When La$_{5}$Cu$_{4}$P$_{4}$O$_{4}$Cl$_{2}$ in I4/mmm is calculated with PBEsol, quasi-harmonic to first order, at constant pressure, with the electrons' part, if any, the molar heat capacity C$_{p}$ at room temperature using the PBEsol functional is 439 J/(mol K). When Ba$_{2}$CuO$_{2}$Br in R$\bar{3}$m is calculated with PET-OMAD-S (machine-learned potential), the frequency of the lowest Γ-point optical mode (negative values denote imaginary frequencies) is 40.61 cm-1, the isotropically averaged linear thermal expansion coefficient (TEC) at room temperature is 12.58 10⁻⁶/K, the thermodynamic Grüneisen parameter γ$_{th}$ at room temperature is 1.110, the isobaric heat capacity at room temperature is 136.74 J/(mol K) and the third-law entropy at 298.15 K is 220.20 J/(mol K). When TlGe2SbSe6 in P1 (element: Tl) is calculated with a learned potential, harmonic, at constant volume, on a structure that the potential relaxed and DFT didn't, the harmonic heat capacity at 298 K by a learned potential is 237 J/(mol K). When CaTi$_{2}$N$_{3}$ in P$\bar{3}$m1 is calculated with PET-MAD, harmonic, at constant volume, on a structure that the potential relaxed and DFT didn't, the harmonic heat capacity at 298 K by a learned potential is 113.4 J/(mol K).